Simulation summary

With r2SCAN+U, we obtain for distorted infinite-layer CaFeO₂ an E_hull of 35 meV atom⁻¹ and a mass per unit volume of 4.15 g/cc.